First-principles data

At the r2SCAN, with a whole hole level, AlCuSeS in #24 (element: S, hole: whole) shows an energy of the first inflection in the sulfur K-edge XANES in the full core-hole (FCH) approximation of 2472.7 eV, a S K-edge first-peak energy with a full core hole of 2473.4 eV, a cross-section σ at the first sulfur K-edge NEXAFS peak with a full 1s hole of 0.161 Mb and a photon energy of the most intense S 1s NEXAFS resonance with a full core hole of 2473.4 eV.